PBEsol+DMFT run on Fe3Al4 (space group C2/m) finished: largest lasting magnetic moment of any d shell in the paramagnetic regime = 1.025 μB, maximum equal-time d-shell moment = 1.982 μB, quasiparticle mass enhancement 1/Z = 2.438
PBEsol+DMFT run on orthorhombic Zr₃Co₃Zn₂Hg (space group #38), Amm2-ordered, unlike-pair fraction 50% finished: largest lasting magnetic moment of any d shell in the paramagnetic regime = 0.511 μB, maximum equal-time d-shell moment = 1.448 μB, quasiparticle mass enhancement 1/Z = 1.375
PBEsol+DMFT run on tetragonal Ta₅Ru (space group #123) finished: largest lasting magnetic moment of any d shell in the paramagnetic regime = 0.000 μB, maximum equal-time d-shell moment = 1.508 μB, quasiparticle mass enhancement 1/Z = 1.015
PBEsol+DMFT run on Rh₄Ni₅, (100) surface slab, film thickness ~8 Å, {110}-oriented with respect to the parent cubic axes, Pt in place of the outermost Ni finished: largest lasting magnetic moment of any d shell in the paramagnetic regime = 0.340 μB, maximum equal-time d-shell moment = 1.300 μB, quasiparticle mass enhancement 1/Z = 1.609
PBEsol+DMFT run on triclinic AgMnInTe₃ (space group #1) finished: largest lasting magnetic moment of any d shell in the paramagnetic regime = 4.751 μB, maximum equal-time d-shell moment = 4.778 μB
PBEsol+DMFT run on MnCo2AuN (space group P4/mmm) finished: largest lasting magnetic moment of any d shell in the paramagnetic regime = 3.537 μB, maximum equal-time d-shell moment = 3.705 μB
PBEsol+DMFT run on hexagonal Mn₃Al (space group #194), fixed Mn₃Ga cell finished: largest lasting magnetic moment of any d shell in the paramagnetic regime = 1.349 μB, maximum equal-time d-shell moment = 2.355 μB, quasiparticle mass enhancement 1/Z = 3.045
PBEsol+DMFT run on α-BFO, -1.5% strain along [0001], no Poisson relaxation finished: largest lasting magnetic moment of any d shell in the paramagnetic regime = 4.681 μB, maximum equal-time d-shell moment = 4.710 μB
PBEsol+DMFT run on monoclinic Ti₃Se₄ (space group #12), +1.5% strain along [001], no Poisson relaxation finished: largest lasting magnetic moment of any d shell in the paramagnetic regime = 0.490 μB, maximum equal-time d-shell moment = 1.598 μB, quasiparticle mass enhancement 1/Z = 1.391
PBEsol+DMFT run on TiS2 (space group Pbcn) finished: largest lasting magnetic moment of any d shell in the paramagnetic regime = 0.000 μB, maximum equal-time d-shell moment = 1.427 μB
PBEsol+DMFT run on monoclinic NiPd₂CuSn₄ (space group #12) finished: largest lasting magnetic moment of any d shell in the paramagnetic regime = 0.065 μB, maximum equal-time d-shell moment = 0.956 μB, quasiparticle mass enhancement 1/Z = 1.075
PBEsol+DMFT run on Ti3Te (space group Pm-3n) finished: largest lasting magnetic moment of any d shell in the paramagnetic regime = 0.281 μB, maximum equal-time d-shell moment = 1.699 μB, quasiparticle mass enhancement 1/Z = 1.268
PBEsol+DMFT run on Mn2CoPb (space group F-43m), on the lattice of Mn2CoGe finished: largest lasting magnetic moment of any d shell in the paramagnetic regime = 3.180 μB, maximum equal-time d-shell moment = 3.408 μB
PBEsol+DMFT run on Cr2HfVN4 (space group R3m) finished: largest lasting magnetic moment of any d shell in the paramagnetic regime = 2.496 μB, maximum equal-time d-shell moment = 2.808 μB
PBEsol+DMFT run on rhombohedral Ca₃NiTiO₆ (space group #167) finished: largest lasting magnetic moment of any d shell in the paramagnetic regime = 1.884 μB, maximum equal-time d-shell moment = 1.924 μB
PBEsol+DMFT run on Ru6CoRh (space group Pm-3) finished: largest lasting magnetic moment of any d shell in the paramagnetic regime = 0.553 μB, maximum equal-time d-shell moment = 1.619 μB, quasiparticle mass enhancement 1/Z = 1.429
PBEsol+DMFT run on tetragonal CrAuPd₆ (space group #123) (remark: not the ground state) finished: largest lasting magnetic moment of any d shell in the paramagnetic regime = 4.208 μB, maximum equal-time d-shell moment = 4.314 μB
PBEsol+DMFT run on orthorhombic MnRhPtAu (space group #47) finished: largest lasting magnetic moment of any d shell in the paramagnetic regime = 3.953 μB, maximum equal-time d-shell moment = 4.057 μB
PBEsol+DMFT run on tetragonal HfMgTi₂Sb₂ (space group #107), fixed HfMgTi₂Bi₂ cell finished: largest lasting magnetic moment of any d shell in the paramagnetic regime = 0.353 μB, maximum equal-time d-shell moment = 1.713 μB, quasiparticle mass enhancement 1/Z = 1.274
PBEsol+DMFT run on rhombohedral VAlO₃ (space group #148) finished: largest lasting magnetic moment of any d shell in the paramagnetic regime = 1.923 μB, maximum equal-time d-shell moment = 2.146 μB
PBEsol+DMFT run on monoclinic Au₃Al₂RhS₆ (space group #12) finished: largest lasting magnetic moment of any d shell in the paramagnetic regime = 0.016 μB, maximum equal-time d-shell moment = 1.156 μB
PBEsol+DMFT run on NdNiO2 (space group P4/mmm) finished: largest lasting magnetic moment of any d shell in the paramagnetic regime = 0.725 μB, maximum equal-time d-shell moment = 1.078 μB, quasiparticle mass enhancement 1/Z = 8.849
PBEsol+DMFT run on tetragonal Ti₂CrIr₂CuGa₂ (space group #115), P4̄m2-ordered, unlike-pair fraction 100% finished: largest lasting magnetic moment of any d shell in the paramagnetic regime = 1.909 μB, maximum equal-time d-shell moment = 2.653 μB, quasiparticle mass enhancement 1/Z = 2.848
PBEsol+DMFT run on Mg15Mn (space group P-6m2), neutral Mg vacancy (site 2 of 5), 48-atom cell finished: largest lasting magnetic moment of any d shell in the paramagnetic regime = 3.268 μB, maximum equal-time d-shell moment = 3.389 μB
PBEsol+DMFT run on tetragonal MgMnSn (space group #129) finished: largest lasting magnetic moment of any d shell in the paramagnetic regime = 3.467 μB, maximum equal-time d-shell moment = 3.615 μB
PBEsol+DMFT run on cubic ZrCo₅ (space group #216), uniaxially strained by -3.6% along [111] finished: largest lasting magnetic moment of any d shell in the paramagnetic regime = 1.351 μB, maximum equal-time d-shell moment = 1.761 μB, quasiparticle mass enhancement 1/Z = 2.683
PBEsol+DMFT run on MnAl (space group Pm-3m), Zn substituting for Mn, 1 in 16 finished: largest lasting magnetic moment of any d shell in the paramagnetic regime = 2.697 μB, maximum equal-time d-shell moment = 3.038 μB
PBEsol+DMFT run on Co2Pt3Ni4 (space group C2/m) finished: largest lasting magnetic moment of any d shell in the paramagnetic regime = 1.327 μB, maximum equal-time d-shell moment = 1.804 μB, quasiparticle mass enhancement 1/Z = 2.482
PBEsol+DMFT run on trigonal FeNiAs (space group #157) (remark: not the ground state) finished: largest lasting magnetic moment of any d shell in the paramagnetic regime = 1.763 μB, maximum equal-time d-shell moment = 2.328 μB
PBEsol+DMFT run on tetragonal ruthenium disulphide (space group #136) finished: largest lasting magnetic moment of any d shell in the paramagnetic regime = 0.066 μB, maximum equal-time d-shell moment = 1.472 μB, quasiparticle mass enhancement 1/Z = 1.081